Simulation summary

We ran r2SCAN on Ba3SnNb2O9 (space group P-3m1, no. 164) and found that its energy above hull is 123 meV/atom, its cohesive energy is 6.04 eV/atom, its density is 6.16 g/cm³ and its formation energy with spin-orbit coupling is -2.854 eV/atom. We ran HSE06+SOC on free holes in Zn4TeSe2S (space group I-42m, no. 121) and found that its highest power factor over relaxation time (300 K) is 6.9 ×10¹⁰ W/(m K² s), its highest power factor over relaxation time (600 K) is 22 ×10¹⁰ W/(m K² s) and its highest power factor over relaxation time (900 K) is 42 ×10¹⁰ W/(m K² s). We ran LDA on AgAl4 (space group I4/mmm, no. 139) and found that its calculated band gap is 0.0 eV. When a (10-11)-oriented SrCa3Mg8 surface (space group R3m, no. 160) (outermost layer Mg, subsurface Ca, 3 Mg, Ca, Mg and Ca and, on the other side, outermost layer Sr, subsurface 3 Mg) is calculated with r2SCAN, the mean surface energy is 0.70 J/m² and the mean tensile surface stress averaged over directions is 0.3 N/m. When Pd14ZnBi (space group P4/mmm, no. 123) is calculated with r2SCAN, the mean interband ε2 from 800 to 2500 nm is 56. When electrons trapped by the film itself in amorphous HfO2 is calculated with HSE06 (remark: this method failed its lab check; a learned potential made the glass), the standard deviation over sites of the transition level above valence band (0/-1) is 0.13 eV, the standard deviation over sites of the transition level above valence band (-1/-2) is 0.27 eV and the standard deviation over sites of the transition level above valence band (0/-2) is 0.13 eV. We ran r2SCAN on Zr6AuTe2 (space group P-62m, no. 189) and found that its states at the Fermi level per eV per atom of its element (Zr 4d) is 0.61, its states at the Fermi level per eV per atom of its element (Au 5d) is 0.18, its states at the Fermi level per eV per atom of its element (Te 5s) is 0.011 and its states at the Fermi level per eV per atom of its element (Te 5p) is 0.050. We ran r2SCAN on Mg2Ag5In2 (space group Amm2) and found that its field gradient Vzz (Mg) is 0.59 ×10²¹ V/m², its field gradient's asymmetry (Mg) is 0.01, its quadrupole coupling size (Mg) is 2.86 MHz and its highest NQR line (Mg) is 0.858 MHz. When Pb3SnO5 (space group Pmc21, no. 26) is calculated with r2SCAN, the static dielectric constant is 24. We ran HSE06+BSE on Cs2AlH5 (space group P4/mmm, no. 123) and found that its binding energy of the lowest direct exciton is 0.893 eV, its energy of the lowest bright exciton is 3.114 eV and its refractive index at 589 nm with excitons is 1.966. When amorphous Fe70B18Si12 is calculated with r2SCAN (remark: a learned potential made the glass), the density is 6.938 g/cm³, the mean coordination is 11.975, the mean bond length is 2.468 Å and the formation energy is -0.049 eV/atom. We ran r2SCAN on Sc2Ni4Zn3 (space group Cmce) and found that its formation energy is -0.4 eV per atom. We ran r²SCAN+U on Ni2FeNbO6 (space group R3, no. 146) (for T = 300 K) and found that its lattice thermal conductivity within one 100 nm grain (a) is 5.4 W/(m K), its lattice thermal conductivity within one 100 nm grain (b) is 5.4 W/(m K) and its lattice thermal conductivity within one 100 nm grain (c) is 5.2 W/(m K). We ran PET-OMat-S (machine-learned potential) on Pt2AuCu2 (space group C2/m, no. 12) and found that its formation energy is -0.1 eV per atom. We ran r2SCAN on SrRh2Ga3 (space group P6/mmm, no. 191) and found that its field gradient Vzz (Ga) is -11.4 ×10²¹ V/m², its field gradient's asymmetry (Ga) is 0.92, its quadrupole coupling size (Ga) is 47.0 MHz and its highest NQR line (Ga) is 26.6 MHz. When IrPdPt6 (space group P4/mmm, no. 123) is calculated with r2SCAN, the mean Bader charge (Ir) is 0.20 e, the mean Bader charge (Pd) is 0.14 e and the mean Bader charge (Pt) is -0.06 e. We ran optB88-vdW on LiB2C2 (space group R-3m, no. 166) and found that its net magnetic moment is 0.0 μB per atom. When Hf4IrZn3 (space group Pmmm, no. 47) is calculated with PET-MAD-S 1.6 (machine-learned potential), the bulk modulus is 129 GPa. When a film of Sn(110) (I41/amd) on HfSe3(001) (P21/m) is calculated with r²SCAN+rVV10 (remark: this method failed a lab check: work of separation), the work of separation is 0.510 J/m². We ran r2SCAN on LaMgZn2In (space group I-4m2, no. 119) and found that its electron phonon coupling lambda is 0.36, its three lowest branches share of lambda is 28 %, its superconducting temperature is 0.00 K, its superconducting temperature anisotropic is 0.00 K, its Sommerfeld coefficient with phonon enhancement is 7.4 mJ/(K² mol of formula units) and its states of both spins at Fermi level is 0.46 per eV per atom. When NaZr2TiF11 (space group C2/m, no. 12) is calculated with r²SCAN+U, the electron mass (at 3° from c) is 1.8 m_e and the electron mass (at 3° from the normal to the bc plane) is 8.6 m_e. When a (110)-oriented La4Ir2Rh surface (space group C2/m, no. 12) (12.2 Å thick film) is calculated with PBEsol, the density of states within about 0.2 eV of the Fermi level is 0.694 states/eV per atom. When a vacancy on the tin sublattice in kesterite silver zinc tin sulfide (in the growth limit that most favours this defect) is calculated with r²SCAN with HSE06 band edges, the formation energy with Fermi level at valence band top (charge +2) is 1.03 eV, the formation energy with Fermi level at valence band top (charge +1) is 1.94 eV, the formation energy with Fermi level at valence band top (charge -1) is 3.44 eV and the formation energy with Fermi level at valence band top (charge -2) is 4.68 eV. When Y2O2(SO4) (space group C2/c) (at 300 K) is calculated with r2SCAN, the median free path (heat carriers) is 11 nm, the median speed (heat carriers) is 2.8 km/s and the median lifetime (heat carriers) is 3.9 ps.